SrCu₃Ag₂ (P6/mmm, #191)
functional: r2SCAN
quadrupole coupling size (Cu): 24.4 MHz
highest NQR line (Cu): 12.7 MHz
field gradient Vzz (Ag): -9.38 ×10²¹ V/m²
field gradient's asymmetry (Ag): 0.00